crystal	symmetry	theory	result
C1 Mo4 N3 Zr8	P-3m1	PET-OMAD-S (machine-learned potential)	cell volume V (Z = 1) 249.6 Å³
Au5 Ga2 Ge2	C2/m	DFT-r2SCAN	unit-cell volume (Z = 2) 353.8 Å³